Crystal; Space group; Functional; Result
barium pyroarsenate (Ba₂As₂O₇); P1̄, No. 2; HSE06; "unit-cell volume (Z = 4) 749.8 Å³; volume per atom 17.04 Å³"
LuPtI (lutetium platinum iodide); R3̄m, No. 166; r2SCAN+D4; unit-cell volume (hexagonal axes, Z = 6) 509.4 Å³